Calculated properties

InN in P63/mmc was studied in rSCAN, where its volume of the conventional unit cell (4 atoms) equals 51.87 Å³. Within r2SCAN+U, MnSO4 in Cmcm is found to have a unit cell volume of 291.6 Å³, a number of atoms in the cell of 24 and a volume per atom of 12.15 Å³. Within optB88-vdW, HfTiMnNiSi2 in P21/m, No. 11 is found to have a conventional cell volume of 170.0 Å³ and a number of atoms in the cell of 12. brownmillerite-type Ca2MnFeO5 was studied in r2SCAN+U, where its unit cell volume (36 atoms) equals 442.4 Å³. Within LDA, RbInTe2 in I4/mcm, No. 140 is found to have a conventional cell volume of 538.2 Å³ and a number of atoms in the cell of 16. cubic GeSe was studied in GGA-PBEsol, where its cell volume equals 172.1 Å³ and its number of formula units Z equals 4. Within r2SCAN+rVV10, CsCoO2 in Cmcm, No. 63 is found to have a cell volume V of 343.5 Å³ and a number of formula units Z of 4. Within LDA, TiTaNbC3 in Imm2, No. 44 is found to have a cell volume V of 125.4 Å³ and a number of atoms in the cell of 12. Within r²SCAN, K2NaLaF6 in P21/c, No. 14 is found to have a conventional cell volume (Z = 2) of 351.8 Å³ and a volume per atom of 17.59 Å³. Within r2SCAN+rVV10, NaCaSnCl5 in P1, No. 1 is found to have a volume of the conventional unit cell (Z = 1) of 227.4 Å³. ordered PbTe0.5S0.5 in P4/mmm, No. 123 was studied in PET-OMAD-S (machine-learned potential), where its conventional cell volume equals 119.9 Å³ and its number of atoms in the cell equals 4. Within r²SCAN, Pd8SiS in P-4, No. 81 is found to have a volume of the unit cell of 148.6 Å³, a number of formula units Z of 1 and a volume per atom of 14.86 Å³.